crystal, symmetry, case, functional, remark, effective plasma frequency ω_p from the DMFT optical spectral weight below 0.5 eV [eV]
Cs2RuO4 (cesium ruthenate), Pnma, "double counting: following, bands: r2scan, kelvin: 1000, wavelength: 633", "r²SCAN+DMFT at 1000 K with a U on the anions, paramagnetic, from the conductivity under 0.5 eV", "as a metal, which may be false", 0.24
Tb2Fe17C2, C2/m, -, "r²SCAN+DMFT at 600 K with a fixed double counting, paramagnetic, from the conductivity under 0.5 eV", -, 4.57
Sn4Mn4La3Sr, P4/nmm, "u: 5.6, double counting: fixed, bands: r2scan, kelvin: 600, wavelength: 5000", "r²SCAN+DMFT at 600 K with U = 5.6 eV and a fixed double counting, paramagnetic, from the conductivity under 0.5 eV", -, 2.40